GeSb3 [R-3m] by PBEsol → unit cell volume (hexagonal axes) 655.3 Å³, number of atoms in the cell 24
GeLa3Zn2 [Cmmm] by PET-OMat-S (machine-learned potential) → unit cell volume 319.7 Å³, number of formula units Z 2
O6Pb2SnTi [P4/mmm] by PBEsol → unit cell volume 128.1 Å³, number of formula units Z 1, volume per atom 12.81 Å³
O2SnZn [I-42d] by r2SCAN → unit cell volume 244.8 Å³, number of formula units Z 4
CaCl4Zn [I41/a] by SOGGA → unit cell volume (24 atoms) 539.5 Å³, volume per atom 22.48 Å³
Ru5Pt3 [P-6m2] by r2SCAN → unit cell volume (Z = 1) 113.7 Å³
AlCuNi [Imma] by EAM (force field) → unit cell volume (12 atoms) 165.2 Å³
V6O [P-31m] by vdW-DF-cx → unit cell volume 85.64 Å³, number of formula units Z 1, volume per atom 12.23 Å³
Mn4GaIn [Cmmm] by r2SCAN → unit cell volume (12 atoms) 152.3 Å³
Li2PbSe2 [P-3m1] by HSE06 → unit cell volume (5 atoms) 113.7 Å³
F3Si [Fm-3m] by SCAN+rVV10 → unit cell volume (Z = 8) 460.8 Å³, volume per atom 14.40 Å³
CuGaO2 [C2/m] by PET-OMAD-S (machine-learned potential) → unit cell volume 87.27 Å³, number of atoms in the cell 8